DFT results

DFT-PBEsol predicts that NiCuGaAl (space group No. 216) has a lowest optical phonon at the zone centre (negative if imaginary) of 134.6 cm⁻¹, an electron-phonon coupling constant λ of 0.343 and an electrons' mean free path at 300 K of 15.35 nm.
MACE-MPA-0 (machine-learned potential) gives Ta6MoW4Ni (space group No. 44) a lowest optical phonon at the zone centre (negative if imaginary) of 96.46 cm⁻¹.
DFT-r2SCAN gives ordered Mg0.2Zn0.8S (space group No. 160) (cell parameters taken from MgCd4S5) a lowest optical phonon at the zone centre (negative if imaginary) of 45.54 cm⁻¹.
PET-OMAD-S (machine-learned potential) gives Ag2TlGaSSe3 (space group No. 1) a lowest optical phonon at the zone centre (negative if imaginary) of 29.09 cm⁻¹.
DFT-r2SCAN predicts that PbSn2Se3 (space group No. 164) has a lowest optical phonon at the zone centre (negative if imaginary) of -47.09 cm⁻¹.
DFT-PBEsol predicts that BiCuO2 (space group No. 194) has a lowest optical phonon at the zone centre (negative if imaginary) of 19.78 cm⁻¹.
DFT-PBEsol predicts that ordered Cd0.25Zn0.75O (space group No. 160) (-2.4% (11-20) biaxial strain) has a lowest optical phonon at the zone centre (negative if imaginary) of 33.94 cm⁻¹.
DFT-PBEsol gives cadmium aluminum oxide (CdAl2O4) (space group No. 111) a lowest optical phonon at the zone centre (negative if imaginary) of 112.5 cm⁻¹, a mean electronic relative permittivity of 3.307 and a long-wavelength refractive index (mean over directions) of 1.819.
DFT-HSE06 predicts that ordered In2S0.5Se0.5 (space group No. 12) (+2% (001) biaxial strain) has a lowest optical phonon at the zone centre (negative if imaginary) of 37.71 cm⁻¹.
r²SCAN+D3(BJ) gives Ba3MoO6 (space group No. 12) a lowest optical phonon at the zone centre (negative if imaginary) of 70.09 cm⁻¹, a mean electronic relative permittivity of 4.487 and a long-wavelength refractive index (mean over directions) of 2.118.
PET-OMAD-S (machine-learned potential) gives MnP-type tungsten monophosphide (space group No. 62) a lowest optical phonon at the zone centre (negative if imaginary) of 131.7 cm⁻¹.
r²SCAN+D3(BJ) gives white elemental phosphorus (space group No. 2) (1.5 GPa) a lowest optical phonon at the zone centre (negative if imaginary) of 26.98 cm⁻¹.
MACE-MPA-0 (machine-learned potential) predicts that Zr2MoCu (space group No. 123) has a lowest optical phonon at the zone centre (negative if imaginary) of 79.94 cm⁻¹.
PET-MAD-S 1.6 (machine-learned potential) gives Ba2CuO3 (space group No. 71) (uniaxially strained by -1% along [001]) a lowest optical phonon at the zone centre (negative if imaginary) of 91.47 cm⁻¹.
DFT-HSE06 predicts that Cd3Zn3SeTe5 (space group No. 156) (1 GPa) has a lowest optical phonon at the zone centre (negative if imaginary) of 20.70 cm⁻¹.
DFT-PBEsol gives MnIr2 (space group Cmmm) (+3.6% uniaxial strain along [010]) a lowest optical phonon at the zone centre (negative if imaginary) of 99.01 cm⁻¹.
DFT-PBEsol gives GePtS2Se2 (space group Imm2) a lowest optical phonon at the zone centre (negative if imaginary) of 77.24 cm⁻¹, a mean lattice thermal conductivity at 300 K of 10.44 W/(m K) and a mean lattice thermal conductivity at 300 K with a single isotope of each element of 10.67 W/(m K).
DFT-PBEsol gives L21 TaFe2Al (16 GPa) a lowest optical phonon at the zone centre (negative if imaginary) of 240.4 cm⁻¹, a mean lattice thermal conductivity at 300 K of 41.40 W/(m K) and a mean lattice thermal conductivity at 300 K with a single isotope of each element of 41.80 W/(m K).
GAM gives CuCdGaTe3 (space group No. 8) a lowest optical phonon at the zone centre (negative if imaginary) of 41.02 cm⁻¹.
DFT-PBEsol predicts that AcBr2I (space group No. 63) has a lowest optical phonon at the zone centre (negative if imaginary) of 40.99 cm⁻¹.
DFT (LDA) gives MgAg2SiS4 (space group No. 121) (2 GPa) a lowest optical phonon at the zone centre (negative if imaginary) of 46.75 cm⁻¹, a mean electronic relative permittivity of 6.358, a long-wavelength refractive index (mean over directions) of 2.522 and a birefringence (extraordinary less ordinary index) of 0.141.
DFT-r2SCAN gives CsIn4Cl5 (space group No. 87) a lowest optical phonon at the zone centre (negative if imaginary) of -53.20 cm⁻¹, a mean electronic relative permittivity of 4.011 and a long-wavelength refractive index (mean over directions) of 2.003.
SevenNet-l3i5 (machine-learned potential) predicts that NbCoGe (space group No. 186) has a lowest optical phonon at the zone centre (negative if imaginary) of 115.8 cm⁻¹.
DFT-r2SCAN predicts that InGa3P3Sb (space group P3m1) has a lowest optical phonon at the zone centre (negative if imaginary) of 45.31 cm⁻¹, a mean lattice thermal conductivity at 300 K of 24.67 W/(m K), a lattice thermal conductivity across the c axis at 300 K of 27.72 W/(m K) and a mean lattice thermal conductivity at 300 K with a single isotope of each element of 25.27 W/(m K).
DFT-PBEsol predicts that ordered Ta0.5Nb0.5Au (space group No. 123) has a lowest optical phonon at the zone centre (negative if imaginary) of 91.96 cm⁻¹, a resistivity from phonons at 300 K (in the basal plane) of 12.26 μΩ cm, a resistivity from phonons at 300 K (along c) of 21.69 μΩ cm, an electron-phonon coupling constant λ of 0.532 and an electrons' mean free path at 300 K of 6.202 nm.
rVV10 predicts that HgPtCl6 (space group C2/m) (+3% uniaxial strain along [001]) has a lowest optical phonon at the zone centre (negative if imaginary) of 45.01 cm⁻¹.
DFT-PBEsol gives BaRu2AsP (space group No. 107) a lowest optical phonon at the zone centre (negative if imaginary) of 82.05 cm⁻¹, a resistivity from phonons at 300 K (in the basal plane) of 22.30 μΩ cm, a resistivity from phonons at 300 K (along c) of 28.76 μΩ cm, an electron-phonon coupling constant λ of 0.218 and an electrons' mean free path at 300 K of 10.59 nm.
DFT-PBEsol gives Ca3MoO6 (space group No. 12) a lowest optical phonon at the zone centre (negative if imaginary) of -52.75 cm⁻¹, a mean electronic relative permittivity of 4.852 and a long-wavelength refractive index (mean over directions) of 2.203.
rVV10 predicts that ordered Al2Se1.5S1.5 (space group No. 8) (uniaxially strained by -0.5% along [001]) has a lowest optical phonon at the zone centre (negative if imaginary) of 51.42 cm⁻¹.
DFT-PBEsol predicts that ScAuAg2 (space group No. 99) has a lowest optical phonon at the zone centre (negative if imaginary) of 88.84 cm⁻¹, a resistivity from phonons at 300 K (in the basal plane) of 14.90 μΩ cm, a resistivity from phonons at 300 K (along c) of 10.99 μΩ cm, an electron-phonon coupling constant λ of 0.287 and an electrons' mean free path at 300 K of 10.47 nm.
BEEF-vdW gives open-framework elemental silicon (Si24) (space group No. 63) (uniaxially strained by +0.8% along [010]) a lowest optical phonon at the zone centre (negative if imaginary) of 55.10 cm⁻¹.
PET-OMat-S (machine-learned potential) gives Mg3AuCu2 (space group No. 164) a lowest optical phonon at the zone centre (negative if imaginary) of 69.99 cm⁻¹.